Calculated properties

crystal; symmetry; theory; strongest IR peak position [cm⁻¹]; integrated molar absorption coefficient of the strongest IR band [km/mol]; total IR intensity [km/mol]; largest ωLO among the polar modes [cm⁻¹]
tetragonal Zn2GeSe4; I-4, #82; DFT (r2SCAN); 259; 347; 1205; 299
rhombohedral CdIn4P4Se; R3m, #160; r²SCAN+rVV10 and r²SCAN; 301; 1336; 3426; 339
CrVMoO7; P-1; r²SCAN+U and HSE06; 798; 3170; 11620; 1041
Eu2H3Br; P-3m1; r²SCAN and HSE06; 492; 7295; 10859; 1101
rhombohedral NaBa3NbO6; R-3c, #167; DFT (r2SCAN); 316; 2436; 10519; 611
rhombohedral tin disulfide; R-3m, #166; r²SCAN+rVV10 and r²SCAN; 209; 1094; 1132; 362
orthorhombic Li2BeCl4; Pnma, #62; DFT (r2SCAN); 501; 355; 2576; 641
delta-cesium tin iodide; -; r²SCAN+rVV10 and r²SCAN; 43; 228; 585; 143
BaHfN2; P4/nmm; DFT (r2SCAN); 398; 3386; 5919; 748
monoclinic C4H6BCrF5N2; C2/c, #15; r²SCAN+rVV10 and HSE06; 1119; 650; 3363; 3143
InGa2N3; Cmc21; DFT (r2SCAN); 517; 1674; 5666; 704
rhombohedral Ti2FeNiSb2; R3m, #160; DFT (r2SCAN); 271; 2834; 4689; 338